1. rhombohedral perovskite LaNiO₃, (101̄4)-oriented surface, O-terminated, with LaNiO beneath: DFT (r2SCAN) Δz of surface O (positive away from the slab center) -0.22 Å